* TiSn15H64 (P1), (011) surface: r2SCAN+rVV10 surface energy 0.08 J/m²
* YbFe4Ge2 (P42/mnm), (100) surface, 3.5 Å film: DFT (r2SCAN) (remark: doubtful: it includes the strain energy of another functional's geometry) surface energy 1.55 J/m²
* TiAl2 (I41/amd), (001) surface: DFT (r2SCAN) surface energy 1.72 J/m²
* yttrium dioxycarbonate(1 0 0) surface (Cmcm): DFT (r2SCAN) surface energy 0.77 J/m²
* ScMo3O7(OH) (P63mc), (0001) surface: r2SCAN+U (remark: may be polar) surface energy 1.28 J/m²
* LuB2C(1 0 0) surface (Pbam), 13.3 Å film: r2SCAN+D4 surface energy 2.97 J/m²
* Fe2Co3Ge(10-10) surface (P-3m1), 6.9 Å film: DFT (r2SCAN) surface energy 2.42 J/m²
* CaMgCu4(3 1 1) surface (F-43m): DFT (r2SCAN) surface energy 1.11 J/m²